When Hg2SICl (C2/m, monoclinic) is calculated with r2SCAN+rVV10, the minimum Hg–S interatomic distance is 2.35 angstrom, the minimum Hg–Cl interatomic distance is 2.37 angstrom and the minimum Hg–I interatomic distance is 2.77 angstrom.

When NaCuNpSe3 (sodium copper neptunium selenide) (Cmcm, orthorhombic) is calculated with r2SCAN, the minimum Cu–Se interatomic distance is 2.41 angstrom, the minimum Np–Se interatomic distance is 2.83 angstrom and the minimum Na–Se interatomic distance is 3.10 angstrom.

When CsK2AcCl6 (cesium potassium actinium chloride) (P21/c, monoclinic) is calculated with r2SCAN+rVV10, the minimum Ac–Cl interatomic distance is 2.84 angstrom, the minimum K–Cl interatomic distance is 3.07 angstrom and the minimum Cs–Cl interatomic distance is 3.26 angstrom.

We ran r2SCAN on Rb2BaSnO4 (I-4) and found that its minimum Sn–O interatomic distance is 1.97 angstrom, its minimum Ba–O interatomic distance is 2.52 angstrom and its minimum Rb–O interatomic distance is 2.77 angstrom.

We ran r2SCAN on the Sc-Ta-Pd compound Sc3TaPd12 (P4/mmm, tetragonal) and found that its Pd–Pd nearest-neighbor distance is 2.74 angstrom, its minimum Ta–Pd interatomic distance is 2.74 angstrom and its minimum Sc–Pd interatomic distance is 2.75 angstrom.

We ran r2SCAN+rVV10 on AgCrO4 (silver chromium oxide) (P21/c, monoclinic) and found that its minimum Cr–O interatomic distance is 1.61 angstrom and its minimum Ag–O interatomic distance is 2.07 angstrom.

We ran r2SCAN+U+rVV10 on CsIn2TiI6 (Cm) and found that its minimum Ti–I interatomic distance is 2.69 angstrom, its In–In nearest-neighbor distance is 3.24 angstrom and its minimum Cs–I interatomic distance is 3.94 angstrom.

We ran r2SCAN on Ag2Nb4O7(SeO3)4 (P-1, triclinic) and found that its minimum Se–O interatomic distance is 1.67 angstrom, its minimum Nb–O interatomic distance is 1.80 angstrom and its minimum Ag–O interatomic distance is 2.37 angstrom.

When MoO(PO4) (Fdd2) is calculated with r2SCAN+U, the minimum P–O interatomic distance is 1.53 angstrom and the minimum Mo–O interatomic distance is 1.71 angstrom.

When Ba13Ca3 (Amm2) is calculated with r2SCAN, the Ca–Ca nearest-neighbor distance is 4.21 angstrom, the Ba–Ba nearest-neighbor distance is 4.28 angstrom and the minimum Ba–Ca interatomic distance is 4.30 angstrom.

We ran r2SCAN+rVV10 on C6H6BrFeNO3S2 (P21/c) and found that its minimum H–C interatomic distance is 1.09 angstrom, its minimum C–O interatomic distance is 1.14 angstrom, its minimum N–C interatomic distance is 1.32 angstrom, its minimum C–S interatomic distance is 1.71 angstrom, its minimum Fe–C interatomic distance is 1.76 angstrom and its minimum Fe–Br interatomic distance is 2.49 angstrom.

We ran r2SCAN on MnZr3Se6 (manganese zirconium selenide) (R-3, rhombohedral) and found that its minimum Mn–Se interatomic distance is 2.67 angstrom and its minimum Zr–Se interatomic distance is 2.71 angstrom.

When Ba2AuS3 (Immm) is calculated with r2SCAN+rVV10, the minimum Au–S interatomic distance is 2.41 angstrom and the minimum Ba–S interatomic distance is 3.10 angstrom.

When SrLa2Cr2O7 (I4/mmm) is calculated with r2SCAN+U, the minimum Cr–O interatomic distance is 1.93 angstrom, the minimum La–O interatomic distance is 2.39 angstrom and the minimum Sr–O interatomic distance is 2.75 angstrom.

When the Sr-Pt-Zn compound SrPt2Zn2 (P4/nmm, tetragonal) is calculated with r2SCAN, the minimum Pt–Zn interatomic distance is 2.52 angstrom and the minimum Sr–Zn interatomic distance is 3.26 angstrom.

We ran r2SCAN on SnVS2 (tin vanadium sulfide) (R-3m, rhombohedral) and found that its minimum V–S interatomic distance is 2.40 angstrom and its minimum Sn–S interatomic distance is 2.77 angstrom.

When V4CN (C2/m, monoclinic) is calculated with r2SCAN, the minimum V–N interatomic distance is 2.00 angstrom and the minimum V–C interatomic distance is 2.01 angstrom.

We ran r2SCAN on Mn3FePt12 (P4/mmm) and found that its minimum Fe–Pt interatomic distance is 2.74 angstrom, its Pt–Pt nearest-neighbor distance is 2.74 angstrom and its minimum Mn–Pt interatomic distance is 2.76 angstrom.

When ZnH2C4O4 (C2/c, monoclinic) is calculated with r2SCAN, the minimum H–C interatomic distance is 1.08 angstrom, the minimum C–O interatomic distance is 1.26 angstrom and the minimum Zn–O interatomic distance is 1.94 angstrom.

When Rb3VBr7 (rubidium vanadium bromide) (Cm, monoclinic) is calculated with r2SCAN+U+rVV10, the minimum V–Br interatomic distance is 2.45 angstrom and the minimum Rb–Br interatomic distance is 3.36 angstrom.

We ran r2SCAN on ZnPt2RhO6 (Cmmm) and found that its minimum Rh–O interatomic distance is 1.95 angstrom, its minimum Pt–O interatomic distance is 2.01 angstrom and its minimum Zn–O interatomic distance is 2.16 angstrom.

When C15H19NO5 (P-1, triclinic) is calculated with r2SCAN+rVV10, the minimum H–O interatomic distance is 0.97 angstrom, the minimum C–H interatomic distance is 1.08 angstrom, the minimum C–O interatomic distance is 1.22 angstrom, the minimum O–N interatomic distance is 1.22 angstrom and the C–C nearest-neighbor distance is 1.38 angstrom.

We ran r2SCAN on filled skutterudite BaRu4As12 and found that its minimum Ru–As interatomic distance is 2.47 angstrom and its minimum Ba–As interatomic distance is 3.30 angstrom.

When Mn2WGa (Fm-3m) is calculated with r2SCAN, the minimum Mn–Ga interatomic distance is 2.64 angstrom and the minimum Mn–W interatomic distance is 2.64 angstrom.